Y$_2$CoTi$_2$N$_5$ (C2/c, monoclinic) by r²SCAN -> conventional cell volume (Z = 8) 906.4 Å³
Ca3Ag4Si3 (Cm) by r²SCAN -> conventional cell volume (40 atoms) 866.8 Å³
Y3PdSn3 (C2/m) by r²SCAN -> conventional cell volume (28 atoms) 708.4 Å³, volume per atom 25.30 Å³
VPt4Ge3 (I4/mmm) by PET-OMat-S (machine-learned potential) -> conventional cell volume 255.2 Å³, number of atoms in the cell 16